tetragonal sodium lanthanum hafnium oxide (NaLaHf2O6) (I-42m, tetragonal) by r2SCAN meta-GGA => unit cell volume (Z = 2) 263.4 Å³
trigonal Nb3S4Se4Ta (P3m1, trigonal) by GFN1-xTB (tight binding) => unit cell volume 202.6 Å³, number of formula units Z 1
Cd5ZnS2Te4 (P3m1) by r2SCAN meta-GGA => unit cell volume 365.1 Å³, number of atoms in the cell 12
hexagonal ScAgZn4 intermetallic (P63mc, hexagonal) by HSE06 hybrid DFT => unit cell volume 196.5 Å³, number of formula units Z 2
BaPb2F6 (I4/mmm) by PBE0 => unit cell volume 329.4 Å³, number of formula units Z 2
trigonal As3Ga6N2Sb (P3m1, trigonal) by LAK => unit cell volume (Z = 1) 248.3 Å³, volume per atom 20.69 Å³
cubic barium scandium uranium oxide (Ba2ScUO6) (Fm-3m, cubic) by r2SCAN+U => unit cell volume (40 atoms) 617.2 Å³
L12 scandium trialuminide (Pm-3m, cubic) by r2SCAN meta-GGA => unit cell volume (4 atoms) 68.24 Å³, volume per atom 17.06 Å³
Au8Al (I4/mmm) by vdW-DF2 => unit cell volume 359.5 Å³, number of formula units Z 2
orthorhombic copper(II) oxide (CuO) (Cccm, orthorhombic) by HSE06 hybrid DFT => unit cell volume 236.2 Å³, number of formula units Z 12
hexagonal ScLuZr6 intermetallic (P-6m2, hexagonal) by r2SCAN meta-GGA => unit cell volume (8 atoms) 192.5 Å³, volume per atom 24.06 Å³
orthorhombic indium monofluoride (InF) (Aem2, orthorhombic) by r2SCAN+rVV10 => unit cell volume 152.3 Å³, number of atoms in the cell 8
tetragonal iron cobalt beryllium phosphide (FeCoBeP) (P4/nmm, tetragonal) by DFT (PBE) => unit cell volume 74.24 Å³, number of formula units Z 2, volume per atom 9.280 Å³
cubic AsP3Sn4 (Pm-3m, cubic) by DFT (PBEsol) => unit cell volume 172.5 Å³, number of formula units Z 1
cubic magnesium hexafluorogermanate (MgGeF6) (Fm-3m, cubic) by r2SCAN meta-GGA => unit cell volume (32 atoms) 427.5 Å³, volume per atom 13.36 Å³
LiCu3S8 (R-3) by DFT (PBEsol) => unit cell volume (hexagonal axes, 36 atoms) 568.1 Å³
monoclinic calcium chromium niobium oxide (Ca2CrNbO6) (P21/c, monoclinic) by DFT (PBE) => unit cell volume 233.2 Å³, number of atoms in the cell 20, volume per atom 11.66 Å³
monoclinic Sc4Mn5RuSn2 intermetallic (C2/m, monoclinic) by r2SCAN meta-GGA => unit cell volume (24 atoms) 429.1 Å³
trigonal niobium molybdenum nitride (NbMoN2) (P-3m1, trigonal) by DFT (PBEsol) => unit cell volume 41.01 Å³, number of atoms in the cell 4
monoclinic S4SeZr (P2/m, monoclinic) by r2SCAN+D3(BJ) => unit cell volume (6 atoms) 132.5 Å³
monoclinic magnesium plutonium nitride (Mg3PuN4) (P2/c, monoclinic) by r2SCAN meta-GGA => unit cell volume 181.4 Å³, number of atoms in the cell 16, volume per atom 11.34 Å³
tetragonal thorium nickel beryllium carbide (ThNiBeC) (P4/nmm, tetragonal) by r2SCAN meta-GGA => unit cell volume 113.8 Å³, number of formula units Z 2
orthorhombic ClI3K2Pd (Amm2, orthorhombic) by r2SCAN+rVV10 => unit cell volume (14 atoms) 509.5 Å³
tetragonal Mg2LiNi3In2 intermetallic (P-4m2, tetragonal) by MACE-MPA-0 (machine-learned potential) => unit cell volume 123.1 Å³, number of atoms in the cell 8, volume per atom 15.39 Å³
Sr2CaWO6 (R3m) by r2SCAN meta-GGA => unit cell volume (hexagonal axes) 424.5 Å³, number of formula units Z 3
NiAs-type niobium monosulfide by CHGNet 0.3.0 (machine-learned potential) => unit cell volume (4 atoms) 63.26 Å³, volume per atom 15.81 Å³
cubic lutetium rhodium germanide (Lu4Rh7Ge6) (Im-3m, cubic) by r2SCAN meta-GGA => unit cell volume (Z = 2) 563.0 Å³
Ca6SiN2Se (Cmmm) by r2SCAN meta-GGA => unit cell volume 432.8 Å³, number of atoms in the cell 20, volume per atom 21.64 Å³
CaZrPt2Sn (I-4m2) by DFT (PBEsol) => unit cell volume 216.5 Å³, number of atoms in the cell 10
trigonal LiMgPSZn (P3m1, trigonal) by DFT (PBEsol) => unit cell volume (5 atoms) 82.20 Å³
monoclinic Ag3Pd2Sn intermetallic (C2, monoclinic) by r2SCAN meta-GGA => unit cell volume 204.9 Å³, number of formula units Z 2, volume per atom 17.08 Å³
Ba2OI2 (Ibam) by DFT (PBE) => unit cell volume (Z = 4) 752.5 Å³, volume per atom 37.63 Å³